Computed values

* orthorhombic Ni2Y2Si3 (Cmcm): DFT (r2SCAN) ρ × λ (worst axis) 38.5 ×10⁻¹⁶ Ω m²
* MgCrO4·11H2O (P-1): r²SCAN+rVV10 Cr 3d electron count per atom (filled states) 3.9, occupied Cr 3d band center relative to the valence band maximum -3.13 eV, O 2p electron count per atom (filled states) 5.0, occupied O 2p band center relative to the valence band maximum -2.64 eV, H 1s electron count per atom (filled states) 0.4, occupied H 1s band center relative to the valence band maximum -6.13 eV
* Cs3La3PuO8 (R-3m): r²SCAN+U Vzz at the Cs nucleus -18.6 ×10²¹ V/m², asymmetry parameter η of the Cs EFG tensor 0.17, Cs NQCC (absolute value) 1.54 MHz, highest-frequency Cs NQR line 0.329 MHz, Vzz at the La nucleus 24.8 ×10²¹ V/m², asymmetry parameter η of the La EFG tensor 0.19
* Ag2GeTe2S (Cmc21), S vacancy: r²SCAN+rVV10 with HSE06 band edges (remark: further charges may be stable) N_unpaired (q = -1) 1, N_unpaired (q = -2) 0.00
* tetragonal NiRh5 (P4/mmm), uniaxial [001] strain of +2%, laterally clamped: DFT (r2SCAN) lowest Γ-point phonon frequency excluding acoustic modes (imaginary reported as negative) 91.31 cm-1
* monoclinic Na2S2O3 (P2_1/c): DFT (r2SCAN) C44 15.4 GPa, C55 14.1 GPa, C66 19.9 GPa, C15 5.1 GPa, C25 0.7 GPa, C35 2.6 GPa
* tetragonal Au2Er5Sb (I4/mcm): DFT (r2SCAN) volume-specific absorption cross-section σ_abs/V of a small sphere in H₂O (400–700 nm) 24 μm²/μm³, volume-specific absorption cross-section σ_abs/V of a small sphere in H₂O (700–1350 nm) 6.0 μm²/μm³
* SrNb2S4 (Pbcm): DFT (r2SCAN) bulk modulus 83 GPa
* Pm-3m NdZn(110) on P-3m1 Rb2PtC2(10-10): r²SCAN+rVV10 shortest film–substrate distance 3.16 angstrom, interface dipole potential 2.92 eV
* tetragonal Pt3ZrMg2 (P4/mmm): DFT (r2SCAN) Drude plasma frequency 4.82 eV, √⟨v_F²⟩ 6.49 ×10⁵ m/s, ρ0λ product 14.9 ×10⁻¹⁶ Ω m², minimum plasma frequency 4.75 eV, maximum Drude plasma frequency 4.96 eV, ρ × λ (best axis) 13.8 ×10⁻¹⁶ Ω m²
* monoclinic C18H16BrNO4 (P2_1): r²SCAN+rVV10 density of states effective mass for electrons 13 mₑ, effective conduction band density of states (300 K) 1.2e+21 cm^-3, energy separation between the two lowest conduction bands 0.00 eV, effective mass of holes 26 mₑ, valence-band density-of-states effective mass 19 mₑ, Nv at 300 K 2.1e+21 cm^-3
* monoclinic MoTiSr2O6 (P2_1/c): r²SCAN+U Ti–O nearest-neighbor distance 1.93 angstrom, Mo–O nearest-neighbor distance 1.99 angstrom, Sr–O nearest-neighbor distance 2.58 angstrom
* SrNiPdGaSi (Pma2), 2 + 2 superlattice: MS-B86bl density of states N(E) averaged over approximately EF ± 0.4 eV 0.589 states/eV per atom
* CuAl3As2Se2 (P-4m2), interstitial H: hybrid DFT (HSE06) (+/-) thermodynamic transition level above the valence band edge 0.85 eV, (+/-) thermodynamic transition level below the conduction band edge 1.18 eV
* cubic In2RuLi(110) surface (Fm-3m): r²SCAN+rVV10 E_surf 1.23 J m-2
* tetragonal In2Pd8Sb (P4/mmm): DFT (r2SCAN) formation enthalpy -0.50 eV/atom
* orthorhombic ZrCaRbF7 (Cmcm): DFT (r2SCAN) formation enthalpy -3.96 eV/atom
* monoclinic MnBiSe2I (C2/m): r²SCAN+rVV10 hole effective mass along a 0.60 mₑ, hole effective mass along the b axis 0.74 mₑ, hole effective mass mh* normal to the (001) plane 3.9 mₑ
* orthorhombic AgZrY (Cmcm): DFT (r2SCAN) Zr–Ag nearest-neighbor distance 2.95 angstrom, Y–Ag nearest-neighbor distance 3.09 angstrom
* monoclinic GaAtCl (C2/m): hybrid DFT (HSE06) calculated Eg^dir 2.46 eV, calculated E_gap with SO coupling 2.05 eV, calculated lowest direct bandgap including spin-orbit interaction 2.05 eV
* hexagonal BaF2 (P-62m): DFT (r2SCAN) E_hull 24 meV/atom, energy of cohesion 5.42 eV/atom, D_calc 5.46 g/cm³; vs measured: BaF2 (Fm-3m): cohesive energy = 5.297 eV per atom; BaF2 (phase not stated): density = 4.89 g/cm³ (cubic)
* tetragonal MnAs2O4 (P4_2/mbc): r²SCAN+U per-axis rms displacement of Mn atoms from equilibrium at 298 K 0.096 angstrom, per-axis rms displacement of As atoms from equilibrium at 298 K 0.099 angstrom, per-axis rms displacement of O atoms from equilibrium at 298 K 0.115 angstrom
* chalcopyrite SnCdSb2(101) surface, top layer Sb, then Cd, Sb and Sn and, on the other side, top layer Cd, then Sb and Sn: r²SCAN+rVV10 mean specific surface energy 0.62 J m-2, mean surface stress (fxx + fyy)/2 (tension positive) 1.1 N/m
* LiNbO3-type ZnGeO3: DFT (r2SCAN) lowest Γ-point phonon frequency excluding acoustic modes (imaginary reported as negative) 125.9 cm-1, mean κ_lat (T = 300 K) 10.70 W/m·K, κL perpendicular to c at 300 K 10.52 W/m·K, c-axis κ_lat at 300 K 11.05 W/m·K, average κL at 300 K (isotopically pure) 10.91 W/m·K
* monoclinic MnLiI4 (P2/m): PBEsol+DMFT calculated Eg 0.00 eV
* rhombohedral ULi6O6 (R-3m): hybrid DFT (HSE06) calculated maximum bandgap in the neighbourhood of the Fermi energy 4.146 eV, calculated gap between the highest occupied and lowest unoccupied levels 4.146 eV
* LiAlO2 (Ia-3d): DFT (r2SCAN) magnetic moment 0.00 μB/atom
* amorphous Sn0.47Ga0.25Zn0.23In0.05O1.62: r²SCAN+rVV10 (remark: a learned potential made the glass) mean Born charge of Ga 3.04 e, mean Born charge of In 3.36 e, mean Born charge of O -2.05 e, mean Born charge of Sn 4.00 e, mean Born charge of Zn 2.22 e
* rhombohedral Ag2SrSe2 (R-3m): r²SCAN shifted to the HSE06 gap n(E ⊥ c) at 589 nm 2.86, refractive index for 589 nm light polarised parallel to the c-axis 2.71
* CuPt-type In0.5Ga0.5As, evaluated at temperature T = 600 K: r²SCAN+rVV10 ω at 50% κph accumulation (100 nm grains) 60 cm-1, ω at 90% κph accumulation (100 nm grains) 133 cm-1
* monoclinic Y2BaSi2S8 (Cc): DFT (r2SCAN) conduction-band effective mass 4.10 mₑ
* AgCuSbTe3 (P21/m): r²SCAN+rVV10 ρ × λ (worst axis) 35.3 ×10⁻¹⁶ Ω m²